Computed values

DFT (r2SCAN) run on 3R-CuRhO₂ finished: mean electron mass = 0.59 m_e
r2SCAN+U run on La₅V₂O₁₂(100) (space group C2, monoclinic), terminated by 2 La, with 4 O beneath, from the bulk band edges finished: surface electron affinity = 1.1 eV